tetragonal BaLa₂CuO₅ [I4cm, #108]; r²SCAN+SOC; orbital magnetic moment of copper with spins along c 0.051 μB; orbital moment per Cu atom (M ∥ a) 0.062 μB
orthorhombic Ta₅NbMo₆ [Immm, #71]; r²SCAN; lightness (L*) 77; a* value 3; b* value 1; chroma C* 3
hexagonal SiP₂O₇ [P6₃/m, #176]; r²SCAN; elastic shear modulus 74.3 GPa; tensile modulus 177 GPa; Poisson's ratio (μ) 0.19; mass density 2.89 g/cm3; hydrostatic bulk modulus 85.0 GPa; universal anisotropy 1.1; vs measured: SiP2O7 (AIII, monoclinic, P21/c): density 3.046 g/cm³ (single crystal, X-ray density, X-ray diffraction)
hexagonal ordered Hf₁.₅Zr₀.₅VN₃ [P6̄m2, #187]; r²SCAN; N(E) within ~0.4 eV of E_F 0.486 states/eV per atom